- YAuCu in No. 107: LDA unit cell volume (6 atoms) 108.9 Å³
- LaAuPt₂ in No. 63: PBEsol unit cell volume 326.5 Å³, number of atoms in the cell 16
- Ba₃SrMg₂S₄Br₄ in No. 38: PET-MAD-S 1.6 (machine-learned potential) unit cell volume (28 atoms) 807.6 Å³
- Hf2Ni3Cu4 in C2/m: r²SCAN volume of the conventional unit cell (18 atoms) 234.2 Å³, volume per atom 13.01 Å³
- PdReCl₆ in No. 2: r²SCAN+rVV10 volume of the conventional unit cell 179.3 Å³, number of formula units Z 1
- TiSnO4 in I-4m2: HSE06 unit cell volume 150.5 Å³, number of atoms in the cell 12, volume per atom 12.54 Å³
- Co₆Ni₅ in No. 2: r²SCAN volume of the conventional unit cell 116.8 Å³, number of atoms in the cell 11
- CoRuNiSi6 in P3m1: MACE-MPA-0 (machine-learned potential) volume of the conventional unit cell 124.3 Å³, number of atoms in the cell 9
- LaTiO2N in I212121: HSE06 unit cell volume 243.0 Å³, number of formula units Z 4
- Zr₃Ge in No. 86: r²SCAN unit cell volume 675.5 Å³, number of atoms in the cell 32
- WRe₂Pt₂C₂ in No. 194: r²SCAN unit cell volume 172.6 Å³, number of atoms in the cell 14
- Y₄Sn₂C in No. 139: r²SCAN unit cell volume (14 atoms) 365.8 Å³
- NaZnSb (sodium zinc antimonide) in No. 129: PBEsol unit cell volume 143.0 Å³, number of formula units Z 2
- Ta₄Cr in No. 166: MACE-MPA-0 (machine-learned potential) unit cell volume (hexagonal axes, 15 atoms) 250.7 Å³
- V₂MoB₄ in No. 71: r²SCAN volume of the conventional unit cell 123.7 Å³, number of formula units Z 2
- Ta₂Ru₃In in No. 123: HISS+SOC volume of the unit cell 93.82 Å³, number of atoms in the cell 6